When Ti₄RuCo₄Ni in P4/mmm, No. 123 ((001) in-plane biaxial strain of -0.75%) is calculated with r2SCAN meta-GGA, the lattice constant a is 2.992 Å, the lattice constant c is 13.98 Å, the density is 7.787 g/cm³, the mean distance to the nearest neighbour is 2.508 Å, the shortest distance from Ru to its first shell of neighbours is 2.626 Å and the longest distance from Ru to its first shell of neighbours is 2.992 Å.

When W₃Mo₄ in I4/mmm, No. 139 is calculated with r2SCAN meta-GGA, the lattice constant a is 3.158 Å, the lattice constant c is 22.11 Å, the density is 14.09 g/cm³ and the mean distance to the nearest neighbour is 2.734 Å.

When Pd₃Au₄Bi in I4/mmm, No. 139 is calculated with r2SCAN meta-GGA, the lattice constant a is 4.108 Å and the lattice constant c is 16.80 Å.